{"formula": "MnCrNbO6 (manganese chromium niobium oxide)", "sg": "P42nm", "xc": "r2SCAN+U", "formation energy [eV per atom]": -2.44}
{"formula": "Mg-Ti-Ir-Ga compound MgTiIrGa", "sg": "F-43m", "xc": "r2SCAN", "vibrational free energy F_vib at T = 50 K [meV atom⁻¹]": 38, "vibrational free energy F_vib at T = 100 K [meV atom⁻¹]": 35, "vibrational free energy F_vib at T = 200 K [meV atom⁻¹]": 20, "vibrational free energy F_vib at T = 298 K [meV atom⁻¹]": -6, "vibrational free energy F_vib at T = 600 K [meV atom⁻¹]": -127, "vibrational free energy F_vib at T = 1000 K [meV atom⁻¹]": -345}